Simulation summary

AsSe₂ (space group C2/m)
functional: r2SCAN+SOC
remark: The undoped crystal's own electrons and holes change the coefficient by 10 μV/K or more up to 10¹⁹ per cm³ at 900 K, and the second set's often at heavier doping and lower temperature too. Those values hang on the gap, and on giving electrons and holes the same relaxation time. r2SCAN usually makes a gap too narrow. HSE06 gives these bands a gap of 1.06 eV
undoped Seebeck coefficient (600 K): 29 μV/K
undoped Seebeck coefficient (900 K): 19 μV/K

CuAuSe₄ (space group P2₁/m)
functional: HSE06+SOC
undoped Seebeck coefficient (third, 600 K): -11 μV/K

Bi₂MgTe₄ (space group R3̄m)
functional: r2SCAN+SOC
remark: The undoped crystal's own electrons and holes change the coefficient by 10 μV/K or more up to 10¹⁸ per cm³ at 300 K, up to 10¹⁹ at 600 K and up to 10²⁰ at 900 K, and the second set's often at heavier doping and lower temperature too. Those values, of which some even have their sign reversed, hang on the gap, and on giving electrons and holes the same relaxation time. r2SCAN usually makes a gap too narrow. HSE06 gives these bands a gap of 0.16 eV
undoped Seebeck coefficient (300 K): -100 μV/K
undoped Seebeck coefficient (600 K): -83 μV/K
undoped Seebeck coefficient (900 K): -67 μV/K

LaAgZnAs₂ (space group P3m1)
functional: r2SCAN+SOC
remark: The undoped crystal's own electrons and holes change the coefficient by 10 μV/K or more up to 10¹⁸ per cm³ at 600 K and up to 10¹⁹ at 900 K, and the second set's often at heavier doping and lower temperature too. Those values hang on the gap, and on giving electrons and holes the same relaxation time. r2SCAN usually makes a gap too narrow. HSE06 gives these bands a gap of 0.71 eV
undoped Seebeck coefficient (300 K): 55 μV/K
undoped Seebeck coefficient (600 K): 45 μV/K
undoped Seebeck coefficient (900 K): 38 μV/K

BaAg₂SnSe₂S₂ (space group C2)
functional: r2SCAN+SOC
remark: The undoped crystal's own electrons and holes change the coefficient by 10 μV/K or more up to 10¹⁸ per cm³ at 900 K, and the second set's often at heavier doping and lower temperature too. Those values hang on the gap, and on giving electrons and holes the same relaxation time. r2SCAN usually makes a gap too narrow. HSE06 gives these bands a gap of 1.10 eV
undoped Seebeck coefficient (300 K): -182 μV/K
undoped Seebeck coefficient (600 K): -89 μV/K
undoped Seebeck coefficient (900 K): -32 μV/K

Ag₂HgSiSe₂S₂ (space group C2)
functional: r2SCAN+SOC
remark: The undoped crystal's own electrons and holes change the coefficient by 10 μV/K or more up to 10¹⁸ per cm³ at 600 K and up to 10¹⁹ at 900 K, and the second set's often at heavier doping and lower temperature too. Those values, of which some even have their sign reversed, hang on the gap, and on giving electrons and holes the same relaxation time. r2SCAN usually makes a gap too narrow. HSE06 gives these bands a gap of 1.25 eV
undoped Seebeck coefficient (best conducting, 600 K): -319 μV/K
undoped Seebeck coefficient (best conducting, 900 K): -237 μV/K
undoped Seebeck coefficient (second, 600 K): -341 μV/K
undoped Seebeck coefficient (second, 900 K): -248 μV/K
undoped Seebeck coefficient (third, 600 K): -499 μV/K
undoped Seebeck coefficient (third, 900 K): -324 μV/K

Sb₄Se₃ (space group R3̄m)
functional: r2SCAN+SOC
remark: The undoped crystal's own electrons and holes change the coefficient by 10 μV/K or more up to 10¹⁹ per cm³ at 300 K, up to 10²⁰ at 600 K and up to 10²⁰ at 900 K, and the second set's often at heavier doping and lower temperature too. Those values, of which some even have their sign reversed, hang on the gap, and on giving electrons and holes the same relaxation time. r2SCAN usually makes a gap too narrow. HSE06 gives these bands a gap of 0.04 eV
undoped Seebeck coefficient (a, 300 K): 36 μV/K
undoped Seebeck coefficient (a, 600 K): 16 μV/K
undoped Seebeck coefficient (c, 300 K): 108 μV/K
undoped Seebeck coefficient (c, 600 K): 33 μV/K

HfSiSe (space group P4/nmm)
functional: HSE06+SOC
undoped Seebeck coefficient (a, 300 K): -2 μV/K
undoped Seebeck coefficient (a, 600 K): -3 μV/K
undoped Seebeck coefficient (c, 300 K): -29 μV/K

YNbRh2Sb2 (space group Pmn21)
functional: HSE06+SOC
undoped Seebeck coefficient (600 K): 82 μV/K
undoped Seebeck coefficient (900 K): 33 μV/K

Nb₂Ru₃Ge₂ (space group R3m)
functional: r2SCAN+SOC
remark: The undoped crystal's own electrons and holes change the coefficient by 10 μV/K or more up to 10¹⁸ per cm³ at 300 K, up to 10¹⁹ at 600 K and up to 10²⁰ at 900 K, and the second set's often at heavier doping and lower temperature too. Those values, of which some even have their sign reversed, hang on the gap, and on giving electrons and holes the same relaxation time. HSE06 gives these bands a gap of 0.69 eV
undoped Seebeck coefficient (a, 300 K): -56 μV/K
undoped Seebeck coefficient (a, 600 K): -32 μV/K
undoped Seebeck coefficient (a, 900 K): -17 μV/K
undoped Seebeck coefficient (c, 300 K): -483 μV/K
undoped Seebeck coefficient (c, 600 K): -268 μV/K
undoped Seebeck coefficient (c, 900 K): -193 μV/K

Ba₂SnSbAs (space group P2₁/m)
functional: HSE06+SOC
undoped Seebeck coefficient (third, 300 K): -72 μV/K
undoped Seebeck coefficient (third, 600 K): -78 μV/K
undoped Seebeck coefficient (third, 900 K): -78 μV/K

Hf₂Pd₂AlBi (space group I4̄2d)
functional: HSE06+SOC
undoped Seebeck coefficient (a, 300 K): -403 μV/K
undoped Seebeck coefficient (a, 600 K): -187 μV/K
undoped Seebeck coefficient (a, 900 K): -136 μV/K
undoped Seebeck coefficient (c, 300 K): 224 μV/K
undoped Seebeck coefficient (c, 600 K): -8 μV/K
undoped Seebeck coefficient (c, 900 K): -50 μV/K

Cu₂CdGeSe₄ (space group Pc)
functional: r2SCAN+SOC
remark: The undoped crystal's own electrons and holes change the coefficient by 10 μV/K or more up to 10¹⁸ per cm³ at 300 K, up to 10¹⁹ at 600 K and up to 10²⁰ at 900 K, and the second set's often at heavier doping and lower temperature too. Those values, of which some even have their sign reversed, hang on the gap, and on giving electrons and holes the same relaxation time. r2SCAN usually makes a gap too narrow. HSE06 gives these bands a gap of 0.85 eV
undoped Seebeck coefficient (best conducting, 300 K): -220 μV/K
undoped Seebeck coefficient (best conducting, 600 K): -137 μV/K
undoped Seebeck coefficient (best conducting, 900 K): -132 μV/K
undoped Seebeck coefficient (second, 300 K): -267 μV/K
undoped Seebeck coefficient (second, 600 K): -150 μV/K
undoped Seebeck coefficient (second, 900 K): -118 μV/K

DyPt₃B (space group P4mm)
functional: HSE06
undoped Seebeck coefficient (300 K): 2 μV/K
undoped Seebeck coefficient (600 K): 3 μV/K
undoped Seebeck coefficient (900 K): 3 μV/K

AgInSeS (space group Cc)
functional: HSE06+SOC
undoped Seebeck coefficient (best conducting, 900 K): -491 μV/K
undoped Seebeck coefficient (second, 900 K): -489 μV/K
undoped Seebeck coefficient (third, 900 K): -519 μV/K

Au₃ScO₆ (space group P1̄)
functional: r2SCAN+SOC
remark: The undoped crystal's own electrons and holes change the coefficient by 10 μV/K or more up to 10¹⁸ per cm³ at 900 K, and the second set's often at heavier doping and lower temperature too. Those values hang on the gap, and on giving electrons and holes the same relaxation time. r2SCAN usually makes a gap too narrow. HSE06 gives these bands a gap of 2.52 eV
undoped Seebeck coefficient (best conducting, 600 K): -457 μV/K
undoped Seebeck coefficient (best conducting, 900 K): -349 μV/K
undoped Seebeck coefficient (second, 600 K): 224 μV/K
undoped Seebeck coefficient (second, 900 K): 108 μV/K
undoped Seebeck coefficient (third, 600 K): 840 μV/K
undoped Seebeck coefficient (third, 900 K): 566 μV/K

K2Ag4S3 (space group C2/m)
functional: r2SCAN+SOC
remark: The undoped crystal's own electrons and holes change the coefficient by 10 μV/K or more up to 10¹⁹ per cm³ at 600 K and up to 10¹⁹ at 900 K, and the second set's often at heavier doping and lower temperature too. Those values hang on the gap, and on giving electrons and holes the same relaxation time. r2SCAN usually makes a gap too narrow. HSE06 gives these bands a gap of 0.88 eV
undoped Seebeck coefficient (best conducting, 300 K): 187 μV/K
undoped Seebeck coefficient (best conducting, 600 K): 158 μV/K
undoped Seebeck coefficient (best conducting, 900 K): 155 μV/K
undoped Seebeck coefficient (second, 300 K): -425 μV/K
undoped Seebeck coefficient (second, 600 K): -258 μV/K
undoped Seebeck coefficient (second, 900 K): -213 μV/K

Ag₃InGa₂Se₆ (space group I4̄)
functional: HSE06+SOC
undoped Seebeck coefficient (a, 900 K): -538 μV/K
undoped Seebeck coefficient (c, 900 K): -571 μV/K

pyrite-type PtSb₂
functional: r2SCAN+SOC
remark: The undoped crystal's own electrons and holes change the coefficient by 10 μV/K or more up to 10¹⁹ per cm³ at 300 K, up to 10²⁰ at 600 K and up to 10²⁰ at 900 K, and the second set's often at heavier doping and lower temperature too. Those values hang on the gap, and on giving electrons and holes the same relaxation time. HSE06 gives these bands a gap of 0.11 eV
undoped Seebeck coefficient (300 K): 51 μV/K
undoped Seebeck coefficient (600 K): 63 μV/K
undoped Seebeck coefficient (900 K): 45 μV/K

2H-MoSe₂
functional: r2SCAN+SOC
remark: The undoped crystal's own electrons and holes change the coefficient by 10 μV/K or more up to 10¹⁸ per cm³ at 900 K, and the second set's often at heavier doping and lower temperature too. Those values hang on the gap, and on giving electrons and holes the same relaxation time. r2SCAN usually makes a gap too narrow. HSE06 gives these bands a gap of 1.46 eV
undoped Seebeck coefficient (600 K): -136 μV/K
undoped Seebeck coefficient (900 K): -58 μV/K

CuNbF6 (space group Fm-3m)
functional: r2SCAN+SOC
remark: The undoped crystal's own electrons and holes change the coefficient by 10 μV/K or more up to 10¹⁹ per cm³ at 600 K and up to 10²⁰ at 900 K, and the second set's often at heavier doping and lower temperature too. Those values hang on the gap, and on giving electrons and holes the same relaxation time. r2SCAN usually makes a gap too narrow. HSE06 gives these bands a gap of 1.89 eV
undoped Seebeck coefficient (300 K): 542 μV/K
undoped Seebeck coefficient (600 K): 399 μV/K
undoped Seebeck coefficient (900 K): 300 μV/K

Th₃N₄ (space group R3̄m)
functional: r2SCAN+SOC
undoped Seebeck coefficient (900 K): -97 μV/K

TlAs2O6 (space group P-31m)
functional: r2SCAN+SOC
undoped Seebeck coefficient (a, 900 K): -703 μV/K
undoped Seebeck coefficient (c, 900 K): -500 μV/K

CaAs (space group P6̄2m)
functional: r2SCAN+SOC
remark: The undoped crystal's own electrons and holes change the coefficient by 10 μV/K or more up to 10¹⁹ per cm³ at 300 K, up to 10²⁰ at 600 K and up to 10²⁰ at 900 K, and the second set's often at heavier doping and lower temperature too. Those values, of which some even have their sign reversed, hang on the gap, and on giving electrons and holes the same relaxation time. r2SCAN can close a real gap. HSE06 gives these bands a gap of 0.27 eV
undoped Seebeck coefficient (300 K): -136 μV/K
undoped Seebeck coefficient (600 K): -143 μV/K
undoped Seebeck coefficient (900 K): -142 μV/K